{"compound": "1L-GaSe/Nb(110)", "method": "r2SCAN+rVV10 with HSE06 band edges", "remark": "the sheet didn't stay whole; this method failed a lab check: a barrier's change between two contacts, against spectra", "electron injection barrier [eV]": 1.37, "hole injection barrier [eV]": 1.62}
{"compound": "Cmmm Nb5B6(010) on P-3m1 La2O3(0001)", "method": "r2SCAN+rVV10 with HSE06 band edges", "remark": "this method failed a lab check: a barrier's change between two metals on one substrate", "electron injection barrier [eV]": 1.35, "hole injection barrier [eV]": 3.92}
{"compound": "MnSi on Si(001), with segregated Al", "method": "r2SCAN with HSE06 band edges", "remark": "this method failed its lab check", "electron injection barrier [eV]": 0.53, "hole injection barrier [eV]": 0.59}
{"compound": "Pb(001) on CaF2(110) (fluorite structure)", "method": "r2SCAN+rVV10 with HSE06 band edges", "electron injection barrier [eV]": 4.43}
{"compound": "1L-WSi2N4/W(100)", "method": "r2SCAN+rVV10 with HSE06 band edges", "remark": "this method failed a lab check: a barrier's change between two contacts, against spectra", "electron injection barrier [eV]": 0.30, "hole injection barrier [eV]": 2.394}
{"compound": "β-Ga2O3(001)–LaZn4 interface", "method": "r2SCAN with HSE06 band edges", "remark": "this method failed its lab check", "electron injection barrier [eV]": 0.10, "hole injection barrier [eV]": 4.09}
{"compound": "Hf(0001) on Ca-ended CaSnO3(010) (orthorhombic perovskite structure)", "method": "r2SCAN+rVV10 with HSE06 band edges", "electron injection barrier [eV]": -0.20}
{"compound": "ZnO(000-1)–AuGa interface", "method": "r2SCAN with HSE06 band edges", "remark": "this method failed its lab check", "electron injection barrier [eV]": -0.02, "hole injection barrier [eV]": 2.52}
{"compound": "Si(001)–CoSi2 interface, with Te segregated at the interface", "method": "r2SCAN with HSE06 band edges", "remark": "this method failed its lab check", "electron injection barrier [eV]": 0.53, "hole injection barrier [eV]": 0.59}
{"compound": "hexagonal NbSi2(10-11)/scheelite-type SrZnF4(112) interface", "method": "r2SCAN+rVV10 with HSE06 band edges", "remark": "this method failed a lab check: a barrier's change between two metals on one substrate", "electron injection barrier [eV]": 1.87, "hole injection barrier [eV]": 5.78}
{"compound": "Fm-3m Fe3Si(111) on R3m InSe(0001)", "method": "r2SCAN+rVV10 with HSE06 band edges", "remark": "this method failed a lab check: a barrier's change between two metals on one substrate", "electron injection barrier [eV]": 0.84, "hole injection barrier [eV]": 0.29}
{"compound": "face-centered cubic Al(100)/tetragonal CdZnTe2(001) [zincblende (100)] interface", "method": "r2SCAN+rVV10 with HSE06 band edges", "remark": "this method failed a lab check: a barrier's change between two metals on one substrate", "electron injection barrier [eV]": 0.826, "hole injection barrier [eV]": 0.704}
{"compound": "diamond(001)–CuS2 interface", "method": "r2SCAN with HSE06 band edges", "remark": "this method failed its lab check", "electron injection barrier [eV]": 4.07, "hole injection barrier [eV]": 1.23}
{"compound": "Si(111)–TiSe interface", "method": "r2SCAN with HSE06 band edges", "remark": "this method failed its lab check", "electron injection barrier [eV]": 0.58, "hole injection barrier [eV]": 0.54}
{"compound": "face-centered cubic Al(100)/trigonal SrMg2Sb2(10-11) interface", "method": "r2SCAN+rVV10 with HSE06 band edges", "remark": "this method failed a lab check: a barrier's change between two metals on one substrate", "electron injection barrier [eV]": 0.824, "hole injection barrier [eV]": 0.471}
{"compound": "InAs(110)–ScSi interface", "method": "r2SCAN with HSE06 band edges", "remark": "this method failed a lab check: a barrier's change between two contacts on one III–V crystal; this method failed a lab check: a barrier's change between two nitrides or other such compounds on Si or Ge", "electron injection barrier [eV]": -0.376, "hole injection barrier [eV]": 0.625}
{"compound": "NiSi2 on Si(110), with segregated Zn", "method": "r2SCAN with HSE06 band edges", "remark": "this method failed its lab check", "electron injection barrier [eV]": 0.46, "hole injection barrier [eV]": 0.66}
{"compound": "trigonal PtSe2(0001)/calcium ferrite-type SrIn2O4(100) interface", "method": "r2SCAN+rVV10 with HSE06 band edges", "remark": "this method failed a lab check: a barrier's change between two metals on one substrate", "electron injection barrier [eV]": 1.70, "hole injection barrier [eV]": 1.79}
{"compound": "Fm-3m Au(111) on P-3m1 Nd2O3(0001)", "method": "r2SCAN+rVV10 with HSE06 band edges", "remark": "this method failed a lab check: a barrier's change between two metals on one substrate; 4f levels left out", "electron injection barrier [eV]": 2.84, "hole injection barrier [eV]": 2.43}
{"compound": "Co2Si-type Ni2Ge(001)/anti-K2NiF4-type Ca4P2O(110) interface", "method": "r2SCAN+rVV10 with HSE06 band edges", "remark": "this method failed a lab check: a barrier's change between two metals on one substrate", "electron injection barrier [eV]": 1.15, "hole injection barrier [eV]": 0.88}
{"compound": "GaN(10-10)–Hf2Ga3 interface", "method": "r2SCAN with HSE06 band edges", "remark": "this method failed its lab check", "electron injection barrier [eV]": 0.72, "hole injection barrier [eV]": 2.43}
{"compound": "CuAu-type NbIr(101)/tetragonal LaOCl(001) interface", "method": "r2SCAN+rVV10 with HSE06 band edges", "remark": "this method failed a lab check: a barrier's change between two metals on one substrate", "electron injection barrier [eV]": 1.30, "hole injection barrier [eV]": 4.30}
{"compound": "WC-type ZrTe(10-11)/monoclinic ZnSiO3(010) interface", "method": "r2SCAN+rVV10 with HSE06 band edges", "remark": "this method failed a lab check: a barrier's change between two metals on one substrate", "electron injection barrier [eV]": 0.356, "hole injection barrier [eV]": 5.19}
{"compound": "3C-Ag(110)/γ-Mg2GeO4(110) interface, fit 2", "method": "r2SCAN+rVV10 with HSE06 band edges", "remark": "this method failed a lab check: a barrier's change between two metals on one substrate", "electron injection barrier [eV]": 2.35, "hole injection barrier [eV]": 2.90}
{"compound": "ZnTe(110)–Ga interface", "method": "r2SCAN with HSE06 band edges", "remark": "this method failed a lab check: a barrier's change between two contacts on one III–V crystal; this method failed a lab check: a barrier's change between two nitrides or other such compounds on Si or Ge", "electron injection barrier [eV]": 1.04, "hole injection barrier [eV]": 0.919}
{"compound": "fcc Cu(111)/monoclinic In2Ge2O7(010) interface", "method": "r2SCAN+rVV10 with HSE06 band edges", "remark": "this method failed a lab check: a barrier's change between two metals on one substrate", "electron injection barrier [eV]": 0.715, "hole injection barrier [eV]": 3.16}
{"compound": "Fm-3m Pd(111) on R-3c Al2O3(0001)", "method": "r2SCAN+rVV10 with HSE06 band edges", "remark": "this method failed a lab check: a barrier's change between two metals on one substrate", "electron injection barrier [eV]": 5.30, "hole injection barrier [eV]": 2.89}
{"compound": "orthorhombic HfSi(110)/monoclinic ScNbO4(110) interface", "method": "r2SCAN+rVV10 with HSE06 band edges", "remark": "this method failed a lab check: a barrier's change between two metals on one substrate", "electron injection barrier [eV]": 0.60, "hole injection barrier [eV]": 4.53}
{"compound": "BeTe(110)–Bi interface", "method": "r2SCAN with HSE06 band edges", "remark": "this method failed a lab check: a barrier's change between two contacts on one III–V crystal; this method failed a lab check: a barrier's change between two nitrides or other such compounds on Si or Ge", "electron injection barrier [eV]": 1.35, "hole injection barrier [eV]": 1.06}
{"compound": "orthorhombic LaRh(010)/zinc-blende BN(100) interface", "method": "r2SCAN+rVV10 with HSE06 band edges", "remark": "this method failed a lab check: a barrier's change between two metals on one substrate", "electron injection barrier [eV]": 3.87, "hole injection barrier [eV]": 1.93}
{"compound": "3C-Ag(100)/cubic ZnGa2O4(100) interface", "method": "r2SCAN+rVV10 with HSE06 band edges", "remark": "this method failed a lab check: a barrier's change between two metals on one substrate", "electron injection barrier [eV]": 0.305, "hole injection barrier [eV]": 4.11}
{"compound": "monolayer SnS on TaS2", "method": "r2SCAN+rVV10 with HSE06 band edges", "remark": "this method failed a lab check: a barrier's change between two contacts, against spectra", "electron injection barrier [eV]": 1.899, "hole injection barrier [eV]": 0.238}